Calculated properties

Sn<sub>4</sub>CoLa<sub>2</sub> (space group No. 38); r²SCAN; magnetization M: 0.00 μB per atom
KGaO<sub>2</sub> (potassium metagallate) (space group No. 46); r²SCAN; magnetization M: 0.00 μB per atom
Ru11Si5 (space group Pm-3m); LDA; magnetization M: 0.00 μB per atom
GdPd (space group Cmcm); r²SCAN+rVV10; magnetization M: 3.71 μB per atom